Simulation summary

With r2SCAN, we obtain for YFeRh$_4$Ga$_2$ (space group P4/mmm) (remark: metallic, and in good metals electrons carry most of the heat) a bulk over shear modulus of 2.60, a longitudinal sound speed of 5.27 km/s, a transverse sound speed of 2.66 km/s, a mean sound speed of 2.98 km/s, a Debye temperature of 360 K and a minimum lattice thermal conductivity of 0.97 W/(m K).
Calculations on C20H22Br2N2O2 (space group P-1) with r²SCAN+rVV10 yield a bulk over shear modulus of 2.87, a longitudinal sound speed of 3.55 km/s, a transverse sound speed of 1.73 km/s, a mean sound speed of 1.94 km/s, a Debye temperature of 271 K and a minimum lattice thermal conductivity of 0.86 W/(m K).